With PET-OMat-S (machine-learned potential), we obtain for Pt₂FeCr in I4̄m2, No. 119 a volume of the conventional unit cell of 106.3 Å³, a number of formula units Z of 2 and a volume per atom of 13.29 Å³.

With optB88-vdW, we obtain for c-boron phosphide a volume of the conventional unit cell (8 atoms) of 93.76 Å³.

Calculations on SnCdCu₂S₂Se₂ in Fmm2, No. 42 with HISS yield a volume of the conventional unit cell (32 atoms) of 730.4 Å³.

Calculations on GaCr₅Ge₂ in I4/mcm, No. 140 with r²SCAN yield a volume of the conventional unit cell (Z = 4) of 469.1 Å³.

With r²SCAN+rVV10, we obtain for CrAuS₂ in R3̄m, No. 166 a volume of the conventional unit cell (hexagonal axes) of 227.2 Å³ and a number of formula units Z of 3.

Calculations on CuCo₂MnN in P4/mmm, No. 123 with GGA-PBEsol yield a volume of the conventional unit cell of 50.46 Å³ and a number of formula units Z of 1.

Calculations on PtZr₂Sb₄ in Cmcm, No. 63 with r²SCAN+rVV10 yield a volume of the conventional unit cell of 1272 Å³ and a number of formula units Z of 8.

With OFR2, we obtain for CaYB2Se6 in R-3 a volume of the conventional unit cell (hexagonal axes, Z = 3) of 766.4 Å³.

Calculations on Fe₂As (diiron arsenide) in P4/nmm, No. 129 with r²SCAN yield a volume of the conventional unit cell of 83.88 Å³, a number of formula units Z of 2 and a volume per atom of 13.98 Å³.

With GGA-PBEsol, we obtain for LiBSe₂ in I4̄2d, No. 122 a volume of the conventional unit cell of 280.1 Å³ and a number of formula units Z of 4.

Calculations on TiVC₂ in R3̄m, No. 166 with LAK yield a volume of the conventional unit cell (hexagonal axes) of 116.4 Å³ and a number of atoms in the cell of 12.

With BLYP, we obtain for γ-TiAl in P4/mmm a volume of the conventional unit cell (2 atoms) of 33.36 Å³.

Calculations on Al₂Nb₂Ti₃ in R3̄m, No. 166 with SCAN+rVV10 yield a volume of the conventional unit cell (hexagonal axes) of 352.6 Å³, a number of formula units Z of 3 and a volume per atom of 16.79 Å³.

With r²SCAN, we obtain for Si4As2S11 in C2 a volume of the conventional unit cell (Z = 2) of 1396 Å³.

With rVV10, we obtain for TeAsCl in P3m1, No. 156 a volume of the conventional unit cell of 82.55 Å³ and a number of atoms in the cell of 3.

With MACE-MPA-0 (machine-learned potential), we obtain for LiCsH₄SO₅ in Cm, No. 8 a volume of the conventional unit cell (24 atoms) of 330.0 Å³.

With GGA-PBEsol, we obtain for CuBa₂Si in R3m, No. 160 a volume of the conventional unit cell (hexagonal axes) of 412.1 Å³ and a number of formula units Z of 3.

Calculations on Zn₂SSe in P3m1, No. 156 with r²SCAN yield a volume of the conventional unit cell (16 atoms) of 337.7 Å³.

With MS-PBEl, we obtain for Hf₄N₂AsS in P6̄m2, No. 187 a volume of the conventional unit cell (8 atoms) of 117.1 Å³.

With GGA-PBEsol, we obtain for IrPt₃Si₂ in P4̄m2, No. 115 a volume of the conventional unit cell (Z = 1) of 89.99 Å³ and a volume per atom of 15.00 Å³.

With r²SCAN, we obtain for ThB in Cmcm, No. 63 a volume of the conventional unit cell of 165.4 Å³ and a number of atoms in the cell of 8.

Calculations on In₂AuLa₆ in P6̄2m, No. 189 with r²SCAN yield a volume of the conventional unit cell of 291.5 Å³, a number of formula units Z of 1 and a volume per atom of 32.39 Å³.

Calculations on TlPdBa in C2/m, No. 12 with r²SCAN yield a volume of the conventional unit cell of 345.5 Å³, a number of atoms in the cell of 12 and a volume per atom of 28.79 Å³.

With MACE-MPA-0 (machine-learned potential), we obtain for NiTa₃ in Pm3̄n, No. 223 a volume of the conventional unit cell of 129.1 Å³ and a number of formula units Z of 2.

Calculations on FeRh2Zn in Fm-3m with r²SCAN yield a volume of the conventional unit cell (16 atoms) of 212.0 Å³.

Calculations on Sn3Si3N8 in C2 with SevenNet-0 (machine-learned potential) yield a volume of the conventional unit cell (28 atoms) of 350.3 Å³ and a volume per atom of 12.51 Å³.

With HSE, we obtain for YLaI₃Br₃ in R3, No. 146 a volume of the conventional unit cell (hexagonal axes) of 1160 Å³, a number of formula units Z of 3 and a volume per atom of 48.35 Å³.

With DFT-LDA, we obtain for Al₄PtPd in P4/mmm, No. 123 a volume of the conventional unit cell of 100.0 Å³ and a number of formula units Z of 1.

Calculations on RbBa2P5O15 in Pc with GGA-PBE yield a volume of the conventional unit cell of 730.0 Å³ and a number of formula units Z of 2.

With GGA-PBEsol, we obtain for MoWSi₂C₄ in P3m1, No. 156 a volume of the conventional unit cell (8 atoms) of 91.02 Å³.

Calculations on HgCd₄SeTe₄ in Cm, No. 8 with r²SCAN yield a volume of the conventional unit cell of 678.4 Å³ and a number of formula units Z of 2.

With r²SCAN+rVV10, we obtain for Sn₃AgTl₄Br₁₂ in Im3̄m, No. 229 a volume of the conventional unit cell (40 atoms) of 1383 Å³.